Calculations on CoCu2Al4 (Cm) with r²SCAN yield a unit cell volume of 184.7 Å³ and a number of formula units Z of 2.

With HSEsol, we obtain for Zn2N (Pnnm) a unit cell volume of 71.93 Å³ and a number of atoms in the cell of 6.

Calculations on InGaS (P-3m1) with r²SCAN+rVV10 yield a unit cell volume (6 atoms) of 141.1 Å³.

Calculations on GeCSi6 (Cm) with optB88-vdW yield a unit cell volume of 302.7 Å³ and a number of atoms in the cell of 16.

Calculations on TiGa4 (Im-3m) with r²SCAN yield a unit cell volume of 210.9 Å³, a number of formula units Z of 2 and a volume per atom of 21.09 Å³.

With PBEsol, we obtain for Cr2Fe (Cmcm) a unit cell volume (Z = 4) of 131.6 Å³.

Calculations on Mg4SnSi3N8 (P3m1) with PBEsol yield a unit cell volume of 185.0 Å³ and a number of atoms in the cell of 16.

Calculations on HfNi2Si2 (I4/mmm) with r²SCAN yield a unit cell volume (10 atoms) of 133.5 Å³.

With PBEsol, we obtain for Cu2Sc2S3Se (C2) a unit cell volume of 336.5 Å³ and a number of atoms in the cell of 16.

With PET-OMat-S (machine-learned potential), we obtain for Ir5Ni (P-6m2) a unit cell volume (6 atoms) of 84.29 Å³.

With r²SCAN, we obtain for NbMo2O6 (P42/mnm) a unit cell volume of 207.2 Å³ and a number of atoms in the cell of 18.

Calculations on C13H12O5 (P21) with r²SCAN+rVV10 yield a unit cell volume (60 atoms) of 558.0 Å³.